DFT results

## ScZr$_{2}$Ni$_{4}$Si$_{4}$ (space group Immm, #71)
r²SCAN results
scandium 3d density of states at the Fermi energy per eV per scandium atom: 0.94
zirconium 4d density of states at the Fermi energy per eV per zirconium atom: 0.50
nickel 3d density of states at the Fermi energy per eV per nickel atom: 0.71
silicon 3p density of states at the Fermi energy per eV per silicon atom: 0.28

## HfRhIrGa (space group I$\bar{4}$m2, #119)
r²SCAN results
hafnium 5d density of states at the Fermi energy per eV per hafnium atom: 0.22
rhodium 4d density of states at the Fermi energy per eV per rhodium atom: 0.21
iridium 5d density of states at the Fermi energy per eV per iridium atom: 0.16
gallium 4s density of states at the Fermi energy per eV per gallium atom: 0.019
gallium 4p density of states at the Fermi energy per eV per gallium atom: 0.15

## FeCoPd$_{3}$ (space group P2$_{1}$/m, #11)
r²SCAN results
iron 3d density of states at the Fermi energy per eV per iron atom: 0.59
cobalt 3d density of states at the Fermi energy per eV per cobalt atom: 0.87
palladium 4d density of states at the Fermi energy per eV per palladium atom: 0.30

## MnCrTe4 (space group P2/m)
r2SCAN+rVV10 results
manganese 3d density of states at the Fermi energy per eV per manganese atom: 0.11
chromium 3d density of states at the Fermi energy per eV per chromium atom: 0.18
tellurium 5s density of states at the Fermi energy per eV per tellurium atom: 0.005
tellurium 5p density of states at the Fermi energy per eV per tellurium atom: 0.38